Formula	Symmetry	System	Method	T_c (isotropic Migdal–Eliashberg) [K]	observed
Li2RhH3	Immm	spin-orbit: if heavy	isotropic Eliashberg theory in r²SCAN	0.7	-
rock-salt niobium monocarbide	Fm-3m	-	isotropic Eliashberg theory in r²SCAN	16.3	superconducting temperature 12 K
MoTc4Si3	Cmcm	-	isotropic Eliashberg theory in r²SCAN	2.2	-
Ti4O7 (tetratitanium heptoxide)	C2/m	spin-orbit: if heavy	isotropic Eliashberg theory in r²SCAN	1.4	-
Y2AlS	Cmcm	-	isotropic Eliashberg theory in PBEsol	0.2	-